Computed values

formula	space group	functional	remark	ratio of bulk modulus to shear modulus	longitudinal wave velocity [km s⁻¹]	shear sound velocity [km s⁻¹]	average acoustic velocity [km s⁻¹]	Debye temp. [K]	theoretical minimum κ_L [W/(m K)]
TaNbMnRu	P4mm	r²SCAN	metallic, and in good metals electrons carry most of the heat	2.50	5.70	2.91	3.26	394	1.1
K₂Ta₄O₁₁	R-3c	r²SCAN	-	3.65	5.78	2.59	2.92	376	1.1
La₆P₃SeS₂	C2/m	r2SCAN+rVV10	metallic, and in good metals electrons carry most of the heat	1.75	5.07	2.89	3.21	319	0.67
TmWO₄Cl	P-1	r²SCAN	-	2.66	4.19	2.10	2.35	273	0.71
Ba2Pd5Ag5	Pmmm	r²SCAN	metallic, and in good metals electrons carry most of the heat	2.32	3.93	2.06	2.30	250	0.59
PtCuIn4	P4/mmm	r²SCAN	metallic, and in good metals electrons carry most of the heat	2.53	3.76	1.91	2.15	230	0.55
BaLaIn₆	Pmm2	r²SCAN	metallic, and in good metals electrons carry most of the heat	2.46	3.11	1.59	1.79	172	0.37
Sc₄Ga₃Sn	Imm2	r²SCAN	metallic, and in good metals electrons carry most of the heat	1.64	5.40	3.14	3.48	376	0.86
Mg₂Sn₂AsP₃	C2	r2SCAN+rVV10	-	2.22	5.16	2.74	3.06	310	0.69
Ba2SiAs2	P21/c	r2SCAN+rVV10	-	1.58	3.90	2.28	2.53	241	0.48
BiCuSnS₄	Imma	r²SCAN	-	2.49	4.37	2.23	2.50	263	0.62
PdAuGa₄	P4/mmm	r²SCAN	metallic, and in good metals electrons carry most of the heat	4.99	3.67	1.46	1.66	188	0.53
glaserite-type K₃LuV₂O₈	-	r²SCAN	-	1.77	4.83	2.74	3.05	360	0.91
Sn₂(SO₄)₃	P-1	r²SCAN	-	1.41	4.09	2.47	2.73	340	0.88
gadolinium disilicate	C2/m	r²SCAN	-	2.57	6.29	3.18	3.57	447	1.2
manganese(II) metasilicate clinopyroxene	-	r2SCAN+U	-	1.72	6.23	3.56	3.96	522	1.5
Sc₄CoAl	F-43m	r²SCAN	metallic, and in good metals electrons carry most of the heat	2.48	5.68	2.91	3.26	358	0.87
AgVO3	P21/m	r²SCAN	-	4.37	4.23	1.77	2.01	243	0.72
Mg30NiFeO32	P4/mmm	r2SCAN+U	-	1.29	9.53	5.88	6.49	918	2.7
SrCa₄Au₅	P4/mmm	r²SCAN	metallic, and in good metals electrons carry most of the heat	2.50	3.11	1.59	1.78	183	0.42
Ca₂MnS₃	Pnma	r²SCAN	-	2.01	5.58	3.05	3.40	363	0.84
Mg₃Ga₄Al₄	Immm	r²SCAN	metallic, and in good metals electrons carry most of the heat	5.43	4.64	1.79	2.02	228	0.65
MoMnIrSi	F-43m	r²SCAN	metallic, and in good metals electrons carry most of the heat	2.07	5.84	3.16	3.53	442	1.2
Hf₃TaFe₈	R3m	r²SCAN	metallic, and in good metals electrons carry most of the heat	1.62	5.15	3.00	3.33	409	1.1
BaCuSnSb	Cmcm	r2SCAN+rVV10	metallic, and in good metals electrons carry most of the heat	1.95	3.67	2.02	2.26	224	0.48
CuAu₂F₁₂	C2/c	r²SCAN	-	2.38	3.02	1.57	1.76	223	0.63
BaCa2Si6	Immm	r²SCAN	metallic, and in good metals electrons carry most of the heat	1.76	5.75	3.26	3.63	378	0.83
zincblende beryllium polonide	-	r²SCAN	-	1.46	3.68	2.20	2.43	247	0.52
BaRhPt₂Ga₄	R-3m	r²SCAN	metallic, and in good metals electrons carry most of the heat	2.48	3.73	1.91	2.14	238	0.59
CdIn₄As₄S	R3m	r2SCAN+rVV10	-	2.30	4.17	2.19	2.45	241	0.52
Ba3Cu2RuO9	P-3m1	r²SCAN	metallic, and in good metals electrons carry most of the heat	2.44	5.32	2.74	3.06	391	1.1
YCoIrB₂	I-4m2	r²SCAN	metallic, and in good metals electrons carry most of the heat	1.34	5.55	3.39	3.75	475	1.2